Computed values

When zircon-type LuCrO4 is calculated with PBEsol+DMFT, the Sommerfeld coefficient is 39.054 mJ/(mol K²). When the (010) surface of Nb2Co3Cu (Ama2, #40) (d_slab = 4.1 Å) is calculated with PBEsol+DMFT, the Sommerfeld coefficient is 66.54 mJ/(mol K²). We ran PBEsol+DMFT on the (0001) surface of Ti6Al2O (P-3m1, #164) (d_slab = 9.3 Å) and found that its Sommerfeld coefficient is 58.023 mJ/(mol K²). When Hf3Mo2Pd (P4/mmm, #123) (lattice fixed to that of Nb3Mo2Pd) is calculated with PBEsol+DMFT, the Sommerfeld coefficient is 11.628 mJ/(mol K²). When Mn2ZnC (R3m, #160) is calculated with PBEsol+DMFT, the Sommerfeld coefficient is 38.840 mJ/(mol K²). When Y5NiSe4 (I4/m, #87) is calculated with PBEsol+DMFT, the Sommerfeld coefficient is 16.95 mJ/(mol K²). When Cd2InVAs4 (I-4) (+1.5% biaxial strain in the (001) plane) is calculated with PBEsol+DMFT, the Sommerfeld coefficient is 1.512 mJ/(mol K²). When Sr2Ru2NiIrAs4 (C222) (-2.4% biaxial strain in the (010) plane) is calculated with PBEsol+DMFT, the Sommerfeld coefficient is 13.98 mJ/(mol K²). When the (11-20) surface of V2NAs (P63/mmc, #194) (d_slab = 4.6 Å) is calculated with PBEsol+DMFT, the Sommerfeld coefficient is 16.936 mJ/(mol K²). When RhPtNiGa (F-43m, #216) is calculated with PBEsol+DMFT, the Sommerfeld coefficient is 28.496 mJ/(mol K²). We ran PBEsol+DMFT on Sc5PdSn4 (P4/mmm, #123) and found that its Sommerfeld coefficient is 22.09 mJ/(mol K²). We ran PBEsol+DMFT on Nb2PdSi2 (Immm, #71) (uniaxial [100] strain of -1.5%) and found that its Sommerfeld coefficient is 4.360 mJ/(mol K²). When Pb2TiNbO6 (P4/mmm, #123) (under biaxial strain of +2% in the (001) plane, other dimensions fixed) is calculated with PBEsol+DMFT, the Sommerfeld coefficient is 8.93 mJ/(mol K²). When Ti2MoRu (Fm-3m, #225) is calculated with PBEsol+DMFT, the Sommerfeld coefficient is 9.372 mJ/(mol K²). We ran PBEsol+DMFT on Ba2MoWO6 (Fm-3m, #225) and found that its Sommerfeld coefficient is 43.97 mJ/(mol K²). We ran PBEsol+DMFT on Ta2MoPt (P4/mmm, #123) and found that its Sommerfeld coefficient is 8.864 mJ/(mol K²). When HfMo6P4 (P-6m2) is calculated with PBEsol+DMFT, the Sommerfeld coefficient is 18.36 mJ/(mol K²). When Mg3Rh4Ga (P4/mmm) is calculated with PBEsol+DMFT, the Sommerfeld coefficient is 7.904 mJ/(mol K²). When the (110) surface of TiVWMn (F-43m) (4.2 Å film) is calculated with PBEsol+DMFT, the Sommerfeld coefficient is 15.316 mJ/(mol K²). We ran PBEsol+DMFT on LaIrRhSb2 (P4/nmm, #129) and found that its Sommerfeld coefficient is 10.085 mJ/(mol K²). We ran PBEsol+DMFT on Ni3Zn (Pm-3m, #221) and found that its Sommerfeld coefficient is 34.952 mJ/(mol K²). When the (100) surface of Cr4Fe (C2/m, #12) (d_slab = 11.5 Å) is calculated with PBEsol+DMFT, the Sommerfeld coefficient is 43.555 mJ/(mol K²). We ran PBEsol+DMFT on Ba2CaRuO6 (Fm-3m) (remark: not the ground state) and found that its Sommerfeld coefficient is 52.52 mJ/(mol K²). When FeW3B4 (Pc, #7) is calculated with PBEsol+DMFT, the Sommerfeld coefficient is 24.360 mJ/(mol K²).